compound	symmetry	method	E above hull [meV/atom]	crystal binding energy relative to isolated atoms [eV/atom]	density of states at the Fermi energy [per eV per atom]	unrenormalised electronic heat capacity coefficient [mJ/(mol K²)]	density [g cm⁻³]	formation enthalpy with spin-orbit coupling [eV/atom]
Pt5Zn	C2/m, monoclinic	DFT (r2SCAN)	20	5.23	0.94	13.32	19.24	-0.233
Mg2Pt3Sb	R-3m, rhombohedral	DFT (r2SCAN)	180	4.42	0.37	5.28	11.53	-0.554